Formula & Symmetry & System & observed & Method & Result \\
\hline
Ca1 I2 & Pnnm & - & Ca1 I2 (P-3m1): heat capacity 77.16 J/(mol K) (single crystal, 298 K), standard entropy 142 J/(mol K) (298 K) & PET-OMAD-S (machine-learned potential) & lowest optical phonon at the zone centre (negative if imaginary) 29.69 cm⁻¹; mean linear thermal expansion coefficient at 300 K 21.21 10⁻⁶/K; mean Grüneisen parameter at 300 K 1.098; heat capacity at constant pressure at 300 K 74.73 J/(mol K); entropy at 298.15 K 155.40 J/(mol K) \\
K2 Sb2 Sr1 Zn1 & R-3m & element: Sr & - & a learned potential, harmonic, on a structure that the potential relaxed and DFT didn't & ratio of the lowest phonon gap's upper edge to its lower (1 if there is no gap) by a learned potential 1.08; zero-point energy by a learned potential 19.0 meV per atom; vibrational entropy at 298 K by a learned potential 279.0 J/(mol K); mean frequency of Sr's vibrations by a learned potential 82 cm⁻¹; root-mean-square displacement of Sr along one axis at 298 K by a learned potential 0.145 Å \\
SrCaS2 & P4/mmm & - & - & PBEsol & mean linear thermal expansion coefficient at 300 K 13.96 10⁻⁶/K; mean Grüneisen parameter at 300 K 1.514; heat capacity at constant pressure at 300 K 95.36 J/(mol K); entropy at 298.15 K 125.84 J/(mol K) \\
BaCu2Te2 & Pnma & temperature: 600 & - & self-consistent phonons (a learned potential corrected by r²SCAN, on DFT's structure as the potential relaxed it when warm) & vibrational entropy at 600 K by SCPH in a potential corrected to r2SCAN 314.5 J/(mol K); anharmonicity σ, without zero-point motion, at 600 K by SCPH in a potential corrected to r2SCAN 0.49 \\
Al1 C1 Ho3 & Pm-3m & - & - & PBEsol, quasi-harmonic to first order, at constant pressure & heat capacity at constant pressure at 300 K by PBEsol 116.0 J/(mol K) \\
Si & P2/m & - & Si (Fd-3m): standard entropy 18.7 J/(mol K) (298.2 K, heat capacity integration); Si (α): heat capacity 19.7 J/(mol K) & PBEsol, harmonic & ratio of the lowest phonon gap's upper edge to its lower (1 if there is no gap) by PBEsol 1; zero-point energy by PBEsol 59.0 meV per atom; vibrational entropy at 298 K by PBEsol 20.6 J/(mol K); harmonic heat capacity at 298 K by PBEsol 20.1 J/(mol K) \\
As1 Ba1 Rb1 & P6_3/mmc & element: Ba & - & PBEsol, harmonic & ratio of the lowest phonon gap's upper edge to its lower (1 if there is no gap) by PBEsol 1; zero-point energy by PBEsol 15.2 meV per atom; vibrational entropy at 298 K by PBEsol 151.2 J/(mol K); harmonic heat capacity at 298 K by PBEsol 73.8 J/(mol K); mean frequency of Ba's vibrations by PBEsol 76 cm⁻¹; root-mean-square displacement of Ba along one axis at 298 K by PBEsol 0.137 Å \\
rock salt YSe & - & - & - & a learned potential, harmonic, on a structure that the potential relaxed and DFT didn't & ratio of the lowest phonon gap's upper edge to its lower (1 if there is no gap) by a learned potential 1.27; zero-point energy by a learned potential 26.7 meV per atom; vibrational entropy at 298 K by a learned potential 74.6 J/(mol K) \\
Cr4 O6 Sr1 & P2_1/m & - & - & a learned potential, harmonic, on a structure that the potential relaxed and DFT didn't & ratio of the lowest phonon gap's upper edge to its lower (1 if there is no gap) by a learned potential 1.04; zero-point energy by a learned potential 70.1 meV per atom; vibrational entropy at 298 K by a learned potential 188 J/(mol K) \\
C2 Cr1 Ti1 & R-3m & - & - & PBEsol & entropy at 298.15 K 60.96 J/(mol K) \\
H4 Li1 Ta1 & I4_1/amd & element: H & - & r²SCAN, harmonic & ratio of the lowest phonon gap's upper edge to its lower (1 if there is no gap) by r2SCAN 1.82; zero-point energy by r2SCAN 161.4 meV per atom; vibrational entropy at 298 K by r2SCAN 63.0 J/(mol K); mean frequency of H's vibrations by r2SCAN 1189 cm⁻¹; mean force constant of H by r2SCAN 90 N/m; root-mean-square displacement of H along one axis at 0 K by r2SCAN 0.1254 Å \\
L12 YAl3 & - & element: Al & - & PBEsol, harmonic & ratio of the lowest phonon gap's upper edge to its lower (1 if there is no gap) by PBEsol 1.08; zero-point energy by PBEsol 39.6 meV per atom; vibrational entropy at 298 K by PBEsol 106.8 J/(mol K); mean frequency of Al's vibrations by PBEsol 224 cm⁻¹; mean force constant of Al by PBEsol 85 N/m; root-mean-square displacement of Al along one axis at 0 K by PBEsol 0.0554 Å \\
Cs1 Pa1 Se3 & Pm-3m & element: Cs & - & PET-MAD, harmonic (on a structure that the potential relaxed and DFT didn't) & ratio of the lowest phonon gap's upper edge to its lower (1 if there is no gap) by a learned potential 1; zero-point energy by a learned potential 17.7 meV per atom; vibrational entropy at 298 K by a learned potential 241.0 J/(mol K); harmonic heat capacity at 298 K by a learned potential 122.0 J/(mol K); frequency of the octahedra's tilt (negative if imaginary) by a learned potential 25 cm⁻¹; mean frequency of Cs's vibrations by a learned potential 62 cm⁻¹ \\
Nb1 Ru2 Ti1 & Fm-3m & - & - & PET-OMAD-S (machine-learned potential) & lowest optical phonon at the zone centre (negative if imaginary) 180.2 cm⁻¹; mean linear thermal expansion coefficient at 300 K 7.522 10⁻⁶/K; mean Grüneisen parameter at 300 K 1.935; heat capacity at constant pressure at 300 K 94.92 J/(mol K); entropy at 298.15 K 124.56 J/(mol K) \\
NaInO2 & R-3m & - & - & PET-OMAD-S (machine-learned potential) & entropy at 298.15 K 89.32 J/(mol K) \\
rhombohedral Sb & R-3m & under 2 GPa pressure & Sb (R-3m) at ambient pressure: linear thermal expansion coefficient 11.3 10⁻⁶/K (298 K), Grüneisen parameter 0.84 (298 K); Sb (rhombohedral, R-3m) at ambient pressure: heat capacity 25.6 J/(mol K) (298 K); Sb (trigonal, R-3m) at ambient pressure: standard entropy 46 J/(mol K) (298 K) & PET-OMAD-S (machine-learned potential) & lowest optical phonon at the zone centre (negative if imaginary) 82.19 cm⁻¹; mean linear thermal expansion coefficient at 300 K 7.220 10⁻⁶/K; mean Grüneisen parameter at 300 K 0.807; heat capacity at constant pressure at 300 K 24.49 J/(mol K); entropy at 298.15 K 43.73 J/(mol K) \\